At the PBEsol level, FeCo₂Rh (space group I4/mmm) shows a volume of 11.5 Å^3/atom.

According to r2SCAN, SrCaZn₂Si₂ (space group P3̄m1) has an E_form of -0.52 eV per atom.

At the r2SCAN level, WPd4Pt4 (space group I4/mmm) shows a σ_abs/V for a small spherical nanoparticle in water at λ = 400–700 nm of 8.5 μm²/μm³ and a σ_abs/V for a small spherical nanoparticle in water at λ = 700–1350 nm of 2.6 μm²/μm³.

According to r2SCAN, Nb4WMo3 (space group P4/mmm) has a shortest Nb–Mo bond length of 2.79 Å and a shortest Nb–W bond length of 2.80 Å.

According to r²SCAN+rVV10, the hexagonal WN(101̄2)/TiSi₂(010) (Cmcm) interface, lattice match 2 has an ideal work of separation (W_sep) of 4.93 J/m2, a minimum interfacial distance of 2.47 Å and a V_CPD of -0.861 eV.

At the PBEsol+DMFT level, a neutral Mn vacancy in Sr3Mn2O7 (space group I4/mmm) (48-atom cell) (remark: not the ground state) shows a largest local d moment surviving at long times in the paramagnet of 2.933 μB and a highest instantaneous on-site magnetic moment of the d electrons of 3.146 μB.

At the r2SCAN level, La₄Mg₃Rh₂ (space group P2/m) shows a hyperbolic window width of 0.00 eV and a mean imaginary dielectric constant ε₂ due to interband transitions at wavelengths of 800 to 2500 nm of 39.

According to r²SCAN+rVV10 with HSE06 band edges, F on Se's site in Mg4SnSe6 (space group Cc) (site 4a at 0.12 0.27 0.29) has an E_ZPL (electron capture, initial charge 0) of 1.47 eV, a reorganisation energy λ for electron capture by a centre of charge 0 of 1.02 eV, an average phonon energy ⟨ħω⟩ for electron trapping at a defect of charge 0 of 23 meV, a lower limit on the Huang–Rhys factor for electron capture by a center of charge 0 of 44.7 and a classical energy barrier to non-radiative electron capture by the defect in charge state 0 of 0.05 eV.

At the HSE06 level, PbNi(SeO₄)₂ (space group R3̄) shows a calculated Eg^dir of 5.11 eV and a calculated band gap including spin-orbit coupling of 4.64 eV.

According to HSE06 + spin-orbit coupling, mobile holes (h⁺) in Te₂Se (space group R3m) has a Seebeck coefficient S at T = 300 K and doping concentration 1e+18 cm⁻³ of 574 μV/K, a Seebeck coefficient S at T = 300 K and doping concentration 1e+19 cm⁻³ of 380 μV/K, a Seebeck coefficient S at T = 300 K and doping concentration 1e+20 cm⁻³ of 215 μV/K and a Seebeck coefficient S at T = 300 K and doping concentration 1e+21 cm⁻³ of 97 μV/K.

At the r²SCAN+U level, Mn2Fe3Sb(PO4)6 (space group R3) shows an E_form of -2.24 eV per atom.

According to HSE06 + spin-orbit coupling, conduction electrons in RhSbSe (space group P2₁3) has a maximum power factor divided by relaxation time at 300 K with a Seebeck coefficient magnitude of at least 100 μV/K of 19 ×10¹⁰ W/(m K² s).

At the HSE06 level, Ba₂MgO₂F₂ (space group I4/mmm) shows a calculated E_gap of 4.88 eV.

According to r2SCAN, MgVO(AsO4) (space group P212121) has an average second-order on-site IFC of Mg atoms of 162 N/m, an average second-order on-site IFC of V atoms of 315 N/m, an average second-order on-site IFC of As atoms of 790 N/m and an average second-order on-site IFC of O atoms of 264 N/m.

According to r2SCAN, Na3AgIn2 (space group Fd-3m) has an unscreened Drude plasma frequency ħω_p of 2.53 eV, an energy of the lowest plasmon mode of 9.00 eV, a plasmonic quality factor −ε1/ε2 at 633 nm of 0.85, a total solar absorptance of an opaque surface of 36 %, a visible light transmittance of a 10 nm film of 34 % and a mean imaginary dielectric constant ε₂ due to interband transitions at wavelengths of 800 to 2500 nm of 41.

At the HSE06 + spin-orbit coupling level, spinel ZnSc₂Se₄ shows an intrinsic carrier concentration ni at T = 600 K of 6e+15 cm⁻³ and an intrinsic carrier concentration ni at T = 900 K of 1.9e+17 cm⁻³.

At the r2SCAN level, Sc₂S₂Te (space group Immm) (+4.5% isotropic strain within the (100) plane) shows a lowest zone-centre optic mode frequency (negative when imaginary) of 55.32 1/cm, a mean high-frequency relative permittivity of 8.439 and a directionally averaged long-wavelength refractive index of 2.905.

At the HSEsol level, KLi₂LuSb₂ (space group P3̄m1) shows a calculated direct gap Eg,dir of 1.678 eV and an orientationally averaged effective hole mass (harmonic average) of 0.202 mₑ.

At the r²SCAN+U level, Tl2Nb6VCl18 (space group R-3) shows a V magnetic moment of 2.55 μB.

According to PET-MAD-S 1.6 (machine-learned potential), Zr₃Ti₆CN₂ (space group C2/m) has a lowest zone-centre optic mode frequency (negative when imaginary) of 135.4 1/cm.

At the r2SCAN level, Ag₂InAl₂ (space group P4/mbm) shows a real part of the dielectric function at 633 nm of -26 and an Im(ε) at 633 nm of 30.

At the r2SCAN level, the (010) face of Y₂IrO₆ (space group P2₁/c) (terminated by O over O and Y, from the bulk band edges) shows a surface electron affinity of 5.50 eV.

At the r2SCAN level, EuGa₁₈B₅ON₂₃ (space group P1) shows a B0 of 192 GPa.

According to r²SCAN+rVV10, Na₃SmTm₂Se₆ (space group C2/m) has an electron effective mass m* of 0.50 mₑ.

According to r²SCAN+rVV10 with HSE06 band edges, the Sn(100)/zircon-structured HfSiO₄(101) interface has an Ec − EF at the interface of 3.65 eV.

According to r2SCAN, Zr₂Ir₃Cd₂ (space group R3̄m) (ε_[11̄00] = +1.2%, uniaxial) has a lowest zone-centre optic mode frequency (negative when imaginary) of 69.70 1/cm.

At the HSE06 level, Cu₂GaAlTe₄ (space group Fmm2) shows a lattice parameter along the a axis of 8.500 Å, a lattice parameter b of 8.502 Å, a cell length c of 12.20 Å, a D_calc of 5.532 g/cc, a mean nearest-neighbour distance of 2.600 Å and an average distance from Cu to its 4 nearest neighbors of 2.584 Å.

According to r2SCAN, the (100) surface of Zn4P6N12Se (space group I-43m) (ending in half a plane of P over 2 Zn) has an energy of occupied surface states above the valence band maximum of 1.16 eV, an energy of the lowest unoccupied surface state below the CBM of 2.34 eV and a half the trace of the surface stress tensor (tensile positive) of 2.9 N/m.

According to r2SCAN, YTaSn (space group P4/nmm) has an ε″ (interband, 0.5 eV) of 21, an ε″ (interband, 0.75 eV) of 16, an ε″ (interband, 1 eV) of 16, an ε″ (interband, 1.25 eV) of 18, an ε″ (interband, 1.5 eV) of 22 and an ε″ (interband, 2 eV) of 18.

At the r²SCAN+rVV10 level, the (001) face of ε-FeSi-type NiSi (4.5 Å thin film) (remark: doubtful: it includes the strain energy of another functional's geometry) shows a surface energy γ of 1.29 J/m2.

According to r²SCAN+U, TlAg₂NiF₈ (space group P2/m) has a m*_DOS (electrons) of 9.1 mₑ, a Nc at 300 K of 6.9e+20 cm⁻³, an energy separation to the next conduction band of the same spin of 0.86 eV, an effective mass of holes of 1.5 mₑ, an effective hole mass for density of states calculations of 2.9 mₑ and an effective density of states for holes at T = 300 K of 1.2e+20 cm⁻³.

At the r²SCAN+rVV10 level, the orthorhombic Sr₂In₂O₅(100)/rhombohedral BaTiO₃(112̄0) interface shows a minimum interfacial distance of 1.91 Å.